Y2PbC (P63/mmc); r2SCAN+rVV10; spectral bandwidth of optical hyperbolicity: 0.55 eV; chroma: 10; CIE L*: 76; a* value: -2; yellowness (b*): 10; smallest principal plasma frequency ħω_p: 1.29 eV
SiO2N (#148); r2SCAN; enthalpy of formation: -2.3 eV atom⁻¹